Calculations on ScPdB4 [Pbam, No. 55] with r²SCAN yield an atomic volume of 9.7 Å^3/atom.
Calculations on the (01-12) GeVO2 surface [R-3m, No. 166] (top layer O, then GeV) with r²SCAN yield a m_loc of the uppermost V sites of 1.34 μ_B.
With r²SCAN, we obtain for V3C2 [Cmcm, No. 63] a C_abs/V of a small sphere in water (400–700 nm) of 13 μm²/μm³ and a C_abs/V of a small sphere in water (700–1350 nm) of 4.0 μm²/μm³.
Calculations on MgRuSn [I4mm, No. 107] with HSE yield a calculated smallest direct band-gap energy Eg,dir of 0.96 eV and a calculated band gap with SOC of 0.00 eV.
Calculations on SrNi2P2 [I4/mmm, No. 139] with r²SCAN yield an absorptive part of the interband relative permittivity at 0.5 eV of 52, an absorptive part of the interband relative permittivity at 0.75 eV of 32, an absorptive part of the interband relative permittivity at 1 eV of 19, an absorptive part of the interband relative permittivity at 1.25 eV of 10, an absorptive part of the interband relative permittivity at 1.5 eV of 8.9 and an absorptive part of the interband relative permittivity at 2 eV of 4.5.
Calculations on MnGaTeO6 [C2/c, No. 15] (at 600 kelvin) with r2SCAN+U yield a grain-interior phonon thermal conductivity parallel to a at 100 nm grain size of 4.2 W/(m K), a grain-interior phonon thermal conductivity parallel to b at 100 nm grain size of 3.2 W/(m K) and an intragrain lattice thermal conductivity along c for a grain size of 100 nm of 2.7 W/(m K).
Calculations on the (11-20) CoGaCr2O6 surface [R3, No. 146] (top layer O, then 2 O, from the bulk band edges) with r2SCAN+U yield a VBM depth below vacuum of 6.52 eV.
With r2SCAN+rVV10, we obtain for FeVSe2 [P-4m2, No. 115] a mean Fe Bader volume of 13.3 Å3, a mean V Bader volume of 11.2 Å3 and a mean Se Bader volume of 29.1 Å3.
With r²SCAN, we obtain for Ca3Sn [P6_3/mmc, No. 194] (remark: metallic, and in good metals electrons carry most of the heat) a ratio of bulk modulus to shear modulus of 1.42, a longitudinal wave velocity of 4.44 km s⁻¹, a vt of 2.68 km s⁻¹, a Debye velocity of 2.96 km s⁻¹, a Debye characteristic temperature of 280 K and a minimal lattice thermal conductivity (k_min) of 0.55 W/(m K).
Calculations on Fr2RbScF6 [Fm-3m, No. 225] with r²SCAN yield an atomic volume of 21.1 Å^3/atom.
Calculations on BaSi2O2N2 [Pbcn, No. 60] with r²SCAN yield a density of states effective mass for electrons of 1.4 m_0, a Nc at room temperature of 4.1e+19 per cm³, a spacing of the two lowest CBs of 0.00 eV, an effective mass (holes) of 2.5 m_0, an effective hole mass for density of states calculations of 2.2 m_0 and a valence band effective density of states Nv at room temperature of 8.4e+19 per cm³.
Calculations on Zn4OF6 [P6_3mc, No. 186] with r²SCAN yield a rate of change of the band gap with pressure of 23.8 meV/GPa, a calculated bandgap volume deformation potential αV of -3.14 eV, a calculated volume deformation potential of the minimum direct band gap of -3.14 eV and a bulk modulus under hydrostatic loading of 132 GPa.